DFT results

r2SCAN predicts that triclinic K4SnAs2F14 (space group P-1, no. 2) has a formation energy of -2.8 eV atom⁻¹.

r2SCAN gives hexagonal Ra3Co(CN)3 (space group P6_3/m, no. 176) a formation energy of -0.6 eV atom⁻¹.

SevenNet-0 (machine-learned potential) predicts that Ca2Eu2As2O (space group Cmm2) (2 + 2 superlattice) has a formation energy of -1.7 eV atom⁻¹.

r2SCAN predicts that tetragonal Pt8In2As (space group P4/mmm, no. 123) has a formation energy of -0.4 eV atom⁻¹.

r2SCAN+rVV10 predicts that orthorhombic Cs2NaGaP2 (space group Ibam, no. 72) has a formation energy of -0.6 eV atom⁻¹.

r2SCAN+rVV10 predicts that tetragonal Ca2AgBi (space group P4/mmm, no. 123) has a formation energy of -0.6 eV atom⁻¹.

LDA predicts that RbNaZn3O4 (space group Cm) (remark: doubtful: it includes the strain energy of another functional's geometry) has a formation energy of -1.8 eV atom⁻¹.

r2SCAN+rVV10 predicts that SrCaAgSb (space group F-43m) has a formation energy of -0.8 eV atom⁻¹.

r2SCAN gives monoclinic MnCo4Sn6 (space group Cm, no. 8) a formation energy of 0.1 eV atom⁻¹.

r2SCAN predicts that orthorhombic V12CoSi3 (space group Pmmm, no. 47) has a formation energy of -0.4 eV atom⁻¹.

r2SCAN gives orthorhombic Ir3Si4 (space group Pnma, no. 62) a formation energy of -0.7 eV atom⁻¹.

r2SCAN+U predicts that orthorhombic Pu2ClF6 (space group Immm, no. 71) has a formation energy of -3.8 eV atom⁻¹.